Calculated properties

Compound, Space group, Theory, Remark, Result
mullite-type Bi2Ga4O9, -, r2SCAN+rVV10, -, total magnetic moment per formula unit 0.00 μB
orthorhombic HfV3O8, Pmmm, PBEsol, another spin order may be lower, total magnetic moment 3.0 μB per formula unit